Computed values

| Formula | Space group | System | Method | Zero-frequency electronic refractive index n(0) within DMFT |
|---|---|---|---|---|
| chromium oxide (Cr$_{5}$O$_{12}$) | No. 148 | double counting: following, bands: r2scan, kelvin: 600, wavelength: 633 | r²SCAN+DMFT at 600 K with no U on the anions, paramagnetic, at long wavelengths | 2.53 |
| manganese palladium oxide (MnPdO$_{4}$) | No. 13 | double counting: following, bands: pbesol, kelvin: 600, wavelength: 633 | PBEsol+DMFT at 600 K with no U on the anions, paramagnetic, at long wavelengths | 4.04 |